Compound & Symmetry & Functional & Result \\
\hline
Y2Ge2O7 & P21/m & r2SCAN & net magnetic moment 0.00 μB/atom \\
Cu$_{3}$RhY$_{4}$ & Pmm2 & r2SCAN & interband ε2 (0.5 eV) 69; interband ε2 (0.75 eV) 53; interband ε2 (1 eV) 39; interband ε2 (1.25 eV) 29; interband ε2 (1.5 eV) 22; interband ε2 (2 eV) 13 \\